Calculated properties

With HSE06+SOC, we obtain for the interface of GaSb0.8125As0.1875 with GaSb0.9375As0.0625, pseudomorphic on AlP0.1875Sb0.8125(001) an electron barrier from GaSb0.8125As0.1875 into GaSb0.9375As0.0625 of 0.155 eV, a hole barrier from GaSb0.8125As0.1875 into GaSb0.9375As0.0625 of -0.088 eV, a calculated Eg(GaAs0.1875Sb0.8125) of 0.530 eV and a calculated Eg(GaAs0.0625Sb0.9375) of 0.597 eV.
Calculations on Al0.125Ga0.875As/In0.0625Al0.3125Ga0.625As0.75P0.25 on In0.125Al0.875As(001) with HSE06+SOC yield an electron barrier from Al0.125Ga0.875As into In0.0625Al0.3125Ga0.625As0.75P0.25 of 0.258 eV, a hole barrier from Al0.125Ga0.875As into In0.0625Al0.3125Ga0.625As0.75P0.25 of 0.180 eV, a calculated Eg(Al0.125Ga0.875As) of 1.28 eV and a calculated Eg(In0.0625Al0.3125Ga0.625As0.75P0.25) of 1.72 eV.
Calculations on the interface of MgSe with ZnTe0.5625S0.4375, pseudomorphic on InP(001) with HSE06+SOC yield an electron barrier from MgSe into ZnTe0.5625S0.4375 of -0.123 eV, a hole barrier from MgSe into ZnTe0.5625S0.4375 of -1.463 eV, a calculated Eg(MgSe) of 3.524 eV and a calculated Eg(ZnS0.4375Te0.5625) of 1.938 eV.
With HSE06+SOC, we obtain for MgS0.4375Se0.5625/Zn0.5Cd0.125Mg0.375Se on InP(001) an electron barrier from MgS0.4375Se0.5625 into Zn0.5Cd0.125Mg0.375Se of -0.505 eV, a hole barrier from MgS0.4375Se0.5625 into Zn0.5Cd0.125Mg0.375Se of -0.752 eV, a calculated Eg(MgS0.4375Se0.5625) of 3.729 eV and a calculated Eg(Zn0.5Cd0.125Mg0.375Se) of 2.472 eV.
With HSE06+SOC, we obtain for the interface of Ge0.1875Si0.8125 with Ge0.6875Si0.3125, pseudomorphic on Ge0.6875Si0.3125(001) an electron barrier from Ge0.1875Si0.8125 into Ge0.6875Si0.3125 of 0.474 eV, a hole barrier from Ge0.1875Si0.8125 into Ge0.6875Si0.3125 of -0.271 eV, a calculated Eg(Si0.8125Ge0.1875) of 0.729 eV and a calculated Eg(Si0.3125Ge0.6875) of 0.931 eV.
With HSE06+SOC, we obtain for the interface of Ge0.40625Si0.59375 with Ge0.0625Si0.9375, pseudomorphic on Si(110) an electron barrier from Ge0.40625Si0.59375 into Ge0.0625Si0.9375 of -0.081 eV, a hole barrier from Ge0.40625Si0.59375 into Ge0.0625Si0.9375 of 0.376 eV, a calculated Eg(Si0.59375Ge0.40625) of 0.772 eV and a calculated Eg(Si0.9375Ge0.0625) of 1.068 eV.
Calculations on the interface of Ga0.25In0.75As with Ga0.6875Al0.3125Sb, pseudomorphic on GaSb(110) with HSE06+SOC yield an electron barrier from Ga0.25In0.75As into Ga0.6875Al0.3125Sb of 1.280 eV, a hole barrier from Ga0.25In0.75As into Ga0.6875Al0.3125Sb of -0.415 eV, a calculated Eg(In0.75Ga0.25As) of 0.118 eV and a calculated Eg(Al0.3125Ga0.6875Sb) of 0.983 eV.
With HSE06+SOC, we obtain for the interface of Zn0.875Mg0.125Se0.9375Te0.0625 with GaAs0.75P0.125Sb0.125, pseudomorphic on Ge(110) (remark: this method failed a lab check: barrier for electrons) an electron barrier from Zn0.875Mg0.125Se0.9375Te0.0625 into GaAs0.75P0.125Sb0.125 of -0.023 eV.